ZrCuGa5 (P4/mmm); r²SCAN; bulk modulus: 98 GPa
hilgardite-type Eu₂B₅O₉Br; r²SCAN; bulk modulus: 77 GPa